Computed values

Formula  Space group  Theory  Result
tetragonal InAg2Sm  I4/mmm  DFT (PBEsol)  unit cell volume 172.7 Å³; number of atoms in the cell 8; volume per atom 21.58 Å³
hexagonal Sc4ZnN3  P6_3/mmc  r2SCAN meta-GGA  unit cell volume (Z = 2) 217.3 Å³; volume per atom 13.58 Å³